compound  symmetry  functional  spectral width of the hyperbolic regime [eV]  mean interband ε″ (800–2500 nm)
Al9GaMg2  #123  r2SCAN meta-GGA  0.00  76
GaSc8S4  #87  r2SCAN meta-GGA  0.00  34
AgRh3Y4  #123  r2SCAN meta-GGA  0.00  31
In2MgY3  #123  r2SCAN meta-GGA  0.00  26
RuCaB  #187  r2SCAN meta-GGA  0.47  5.0
InMg2Sc  #63  r2SCAN meta-GGA  0.00  30
AlZn4Au3La2  #115  r2SCAN meta-GGA  0.00  38
Ba3Mg2In4  C2/m  r2SCAN meta-GGA  0.00  26
ZrPdPtAu  I-4m2  r2SCAN meta-GGA  0.00  7.9
BiSrAs  #63  r2SCAN+rVV10  2.12  22
Ga2Zn2Pd2Mg  #166  r2SCAN meta-GGA  0.10  20
IrCu2Zn6  P-3m1  r2SCAN meta-GGA  0.00  28
Ba2NiZn6  P-3m1  r2SCAN meta-GGA  0.00  37
PdBa2S3  #71  r2SCAN+rVV10  0.26  3.7
Ca3Pd5Zn2  P4/mbm  r2SCAN meta-GGA  0.00  31
Ru3SmB2  #191  r2SCAN meta-GGA  0.00  46